DFT results

Within r2SCAN meta-GGA, NaNbS6 (Cc) is found to have a unit cell volume (Z = 4) of 691.8 Å³ and a volume per atom of 21.62 Å³.
CoNiO3 (R-3) was studied in r2SCAN meta-GGA, where its cell volume V (hexagonal axes, 30 atoms) equals 261.9 Å³.
Ca2Ag3Zn14 (R-3m) was studied in r2SCAN meta-GGA, where its volume of the unit cell (hexagonal axes, Z = 3) equals 946.8 Å³.
rutile nickelous fluoride was studied in WC, where its unit cell volume equals 65.18 Å³ and its number of formula units Z equals 2.